crystal, symmetry, method, result
LiCaSb, F-43m, r2SCAN+rVV10, volume of the conventional unit cell 293.2 Å³; number of atoms in the cell 12
Ca2Pd2Al4SiGe, Amm2, DFT-r2SCAN, volume of the conventional unit cell 374.5 Å³; number of formula units Z 2